Calculated properties

With r2SCAN+rVV10, we obtain for the TiAl3 (001) (I4/mmm)/Bi2Te3 (0001) (R-3m) interface (remark: this method failed a lab check: work of separation) a work per unit area to separate the interface into two free surfaces of 1.38 J/m^2.
With DFT-r2SCAN, we obtain for tetragonal AgH4F5 (I41/a, no. 88) an electric field gradient Vzz at Ag of -0.75 ×10²¹ V/m², a η of the EFG at Ag of 0.00, an electric field gradient Vzz at H of 2.77 ×10²¹ V/m², a η of the EFG at H of 0.01, an abs(CQ) for H of 0.192 MHz and a highest ν_NQR(H) of 0.144 MHz.
Calculations on BaBiF (P4/nmm) with r2SCAN+rVV10, for the best-conducting or the mean polarisation yield an energy ħω_pl of the lowest plasma resonance (highest-conductivity or mean polarisation) of 3.79 eV.
Calculations on CdZn5SSe5 (Pm) (on the lattice of MgZn5SSe5) with DFT-r2SCAN yield an average nearest-neighbour interatomic distance of 2.419 Å and a mean distance between the cadmium site and the 4 closest atoms of 2.579 Å.
Calculations on monoclinic Sc6PtAs2S3 (C2/m, no. 12) with DFT-r2SCAN (remark: metallic, and in good metals electrons carry most of the heat) yield a bulk modulus divided by modulus of rigidity of 1.78, a compressional wave velocity of 5.70 km s⁻¹, a transverse acoustic velocity of 3.24 km s⁻¹, a vm of 3.60 km s⁻¹, a ΘD of 400 K and a minimum lattice contribution to the thermal conductivity of 0.95 W/m-K.
With WC, we obtain for Nb2Ir2SiGe (P-6m2) an electronic DOS in a window of about ±0.4 eV centered on the Fermi energy of 0.357 states/eV per atom.
With DFT-r2SCAN, we obtain for the orthorhombic Mg-Ni compound MgNi5(010) surface (Cmmm, no. 65) (10.7 Å thick film) an electronic DOS in a window of about ±0.2 eV centered on the Fermi energy of 0.962 states/eV per atom, a spin polarization near EF of -70.51 % and a largest single-site spin moment (m_max) of 0.797 Bohr magnetons.
Calculations on tetragonal SrNiMnGe2 (strontium nickel manganese germanide) (I-4m2, no. 119) (lattice fixed to that of SrPdMnGe2) with PBEsol+DMFT yield a maximum long-time d-shell magnetic moment in the paramagnetic phase of 2.763 Bohr magnetons and a maximum equal-time d-shell moment of 3.129 Bohr magnetons.
With HSE06+BSE, we obtain for monoclinic zinc tantalate (C2, no. 5) (+2.4% biaxial strain parallel to (001)) a binding energy of the first direct exciton of 0.895 eV, a lowest bright exciton energy of 5.000 eV and a refractive index n at 589 nm with electron-hole interaction of 2.170.
With r2SCAN+rVV10, we obtain for the orthorhombic K-Au-Bi compound K2AuBi(110) surface (Cmcm, no. 63) (outermost layer K, subsurface Bi) a direction-averaged surface stress (tensile positive) of 0.2 N/m.
Calculations on monoclinic Ba3Sr2CaTe6 (barium strontium calcium telluride) (C2/m, no. 12) (T/K = 600) with r2SCAN+rVV10 yield an intragrain lattice thermal conductivity along a for a grain size of 100 nm of 1.7 W/m-K, an intragrain lattice thermal conductivity along b for a grain size of 100 nm of 1.8 W/m-K and a c-axis lattice thermal conductivity of a single 100 nm grain of 1.8 W/m-K.
With r2SCAN+rVV10 with HSE06 band edges, we obtain for Li_Zn in cubic ordered Cd0.75Zn0.25Se (P-43m, no. 215) (growth conditions most conducive to defect formation) a charge-state +1 formation energy (EF at the VB maximum) of 1.35 eV, a charge-state 0 formation energy (EF at the VB maximum) of 1.03 eV and a charge-state -1 formation energy (EF at the VB maximum) of 1.14 eV.
With r2SCAN+rVV10, we obtain for orthorhombic molybdenum trisulfide (Ama2, no. 40) a density ρ of 2.86 g/cm^3, an energy relative to the most stable decomposition products of 492 meV/atom and a cohesion energy of 4.06 eV/atom.
With DFT-HSE06, we obtain for tetragonal CdGa2SnAs4 (cadmium gallium tin arsenide) (I-42m, no. 121) a calculated minimum direct band gap of 0.63 eV.
With r2SCAN+rVV10 with HSE06 band edges, we obtain for F_Se in tetragonal Ba3InSe4Br (I4/mcm, no. 140) (growth conditions most conducive to defect formation) (remark: further charges may be stable) a formation energy with the Fermi level at midgap of 1.36 eV.
Calculations on Ce3Pt5Si (Imma) with DFT-r2SCAN yield a net magnetic moment μ of 0.27 μB/atom.
With DFT-HSE06, we obtain for the rhombohedral Nb-W compound Nb4W3(0001) surface (R-3m, no. 166) (19.4 Å thick film) a calculated E_gap of 0.00 eV.
With r2SCAN+rVV10 with HSE06 band edges, we obtain for Zr_Er in orthorhombic CsErCdTe3 (cesium erbium cadmium telluride) (Cmcm, no. 63) (remark: 4f levels left out) a (+1/0) thermodynamic transition level above the valence band edge of 1.13 eV, a (+1/0) thermodynamic transition level below the conduction band edge of 1.07 eV, a (0/−1) thermodynamic transition level above the valence band edge of 1.91 eV and a (0/−1) thermodynamic transition level below the conduction band edge of 0.29 eV.
With r2SCAN+rVV10, we obtain for monoclinic C3H8INO2 (P21/c, no. 14) an abs(CQ) for I of 141 MHz and a highest ν_NQR(I) of 37.5 MHz.
With r2SCAN+rVV10, we obtain for monoclinic Na3YBi2Se6 (sodium yttrium bismuth selenide) (C2/m, no. 12) an Y 4d orbital occupancy per atom of 1.7, a Bi 6s orbital occupancy per atom of 2.0, an occupied Bi 6s band center relative to the valence band maximum of -9.89 eV, a Bi 6p orbital occupancy per atom of 2.2, a Se 4p orbital occupancy per atom of 4.8 and an occupied Se 4p band center relative to the valence band maximum of -1.84 eV.
With rev-vdW-DF2, we obtain for tetragonal TeO2Br2 (P4/mmm, no. 123) an electronic DOS in a window of about ±0.2 eV centered on the Fermi energy of 0.681 states/eV per atom.
Calculations on CdSnN2 (I-42d) (on the lattice of CdGeN2) with DFT-HSE06 yield a calculated E_gap of 1.02 eV.
With DFT-r2SCAN, we obtain for VFe (Pm-3m) a net magnetic moment μ of 0.41 μB/atom. Measurements on it find a saturation moment per atom of 0.49 μB (CuZn type, 0 K, ordered state).
With DFT-r2SCAN, we obtain for Gd2MgIrO6 (P21/c) an electric field gradient Vzz at Gd of -12.8 ×10²¹ V/m², a η of the EFG at Gd of 0.28, an abs(CQ) for Gd of 393 MHz, a highest ν_NQR(Gd) of 199 MHz, an electric field gradient Vzz at Mg of 0.75 ×10²¹ V/m² and a η of the EFG at Mg of 0.40.
With r2SCAN+rVV10, we obtain for monoclinic Y2SnTe4 (yttrium tin telluride) (C2/m, no. 12) (T/K = 300) an intragrain lattice thermal conductivity along a for a grain size of 100 nm of 0.74 W/m-K, an intragrain lattice thermal conductivity along b for a grain size of 100 nm of 1.1 W/m-K and a c-axis lattice thermal conductivity of a single 100 nm grain of 0.71 W/m-K.
Calculations on C7H7NO2S (P21/c) with r2SCAN+rVV10 yield a m*h (5° off [101]) of 5.5 m_0 and a m*h (5° off [10−1]) of 32 m_0.
Calculations on monoclinic BaNp(PO4)2 (C2/c, no. 15) with DFT-r2SCAN yield a formation energy relative to the convex hull of 0.0 meV/atom, a cohesion energy of 6.06 eV/atom, a density ρ of 5.94 g/cm^3 and an E_form (SOC) of -3.072 eV/atom.
With PBEsol+DMFT, we obtain for Co2CuIn2 (I4/mmm) (+2.4% uniaxial strain along [100]) a maximum long-time d-shell magnetic moment in the paramagnetic phase of 1.005 Bohr magnetons, a maximum equal-time d-shell moment of 1.617 Bohr magnetons and a quasiparticle mass enhancement of 3.192.
Calculations on rhombohedral Cd3NpO6 (cadmium neptunium oxide) (R-3, no. 148) with r2SCAN+U yield a calculated E_gap of 2.69 eV.
Calculations on S_O in rutile germania (P42/mnm, no. 136) with r2SCAN with HSE06 band edges yield a zero-phonon line energy E_ZPL for capture of an electron by the defect with charge +1 of 2.26 eV.
With r2SCAN+rVV10 shifted to the HSE06 gap, we obtain for monoclinic C8H8K2O8Zn (C2/c, no. 15) a n∞ of 1.57, an optical permittivity ε_opt of 2.46, a real refractive index (589 nm) of 1.58, a birefringence in the long-wavelength limit of 0.030, a Δn(589 nm) of 0.032 and an Abbe number (νd) of 61.
Calculations on C28H22N8O6 (P-1) with DFT-HSE06 yield a calculated E_gap of 3.98 eV.